When LiSrPo<sub>3</sub> in C222<sub>1</sub>, #20 is calculated with r2SCAN+rVV10, the cell volume (Z = 4) is 658.4 Å³ and the volume per atom is 32.92 Å³.